DFT results

When Zr4ON (space group C2/c) is calculated with r2SCAN meta-GGA, the electronic density of states at the Fermi level N(EF) is 0.64 per eV per atom.
When NdMnB4 (space group Pbam, orthorhombic) is calculated with r2SCAN meta-GGA, the electronic density of states at the Fermi level N(EF) is 0.26 per eV per atom.